Computed values

We ran DFT (r2SCAN) on Al9 Pd4 Y11 (No. 65) and found that its N(E_F) is 0.46 per eV per atom.

We ran DFT (r2SCAN) on Ba2PdCu3Sb4 (P-4m2) and found that its N(E_F) is 0.39 per eV per atom.

We ran DFT (r2SCAN) on Cu6 Ga1 Sn1 (No. 187) and found that its N(E_F) is 0.30 per eV per atom.

When B1 Cu2 La1 Rh2 (No. 35) is calculated with DFT (r2SCAN), the N(E_F) is 0.41 per eV per atom.